Computed values

tetragonal BiU₃O₄ [No. 123] | r2SCAN+U | cell volume V (Z = 1) 146.8 Å³
monoclinic Pb₂HgSn₃Se₆ [No. 12] | HSE06 | cell volume V (24 atoms) 676.6 Å³